First-principles data

Formula  Symmetry  Case  Method  Result  expt.
MoSi₃C₄  P3m1, No. 156  -  GFN1-xTB (tight binding)  elastic stiffness constant C33 318.2 GPa; elastic stiffness constant C44 79.18 GPa; Poisson's ratio (Voigt–Reuss–Hill average) 0.249; polycrystalline longitudinal sound velocity 8.681 km/s; S-wave velocity of the polycrystalline material 5.016 km/s; elastic Debye temperature θD 724.2 K  -
NbNaN₂  R-3m, No. 166  -  LDA  average electron effective mass 0.61 m0  -
SrGeOsO₆  P312, No. 149  -  r2SCAN  crystal density 6.14 g/cm^3; energy relative to competing phases 12 meV/atom; E_coh 5.30 eV/atom  -
OsRuSi₂  P2₁, No. 4  -  r2SCAN  total (electronic + ionic) dielectric constant 40.1  -
hafnium monoboride  Fm-3m, No. 225  at the lattice parameters of HfC  PBEsol  calculated band-gap energy 0.00 eV  unstrained HfB (cubic, Fm-3m): band gap 0 eV (a metal, no gap)
Mn2SiO5  C2/c  -  r2SCAN  net magnetization 0.00 μ_B/atom  -
Rb2Fe(SO4)F2  P21/m  double counting: following, kelvin: 600  PBEsol+DMFT at 600 K  proportion of states on the magnetic ions at the poorer edge of the DMFT band gap, defined as 0 if the gap is absent or set by a broad band 86 %  -
SnPb₃Rb₄  P-43n, No. 218  -  r²SCAN+rVV10  formation energy from the elements -0.35 eV/atom  -